First-principles data

Zr$_{3}$TaO$_{3}$NS$_{4}$ in #12 by r²SCAN → unit-cell volume 650.9 Å³, number of atoms in the cell 48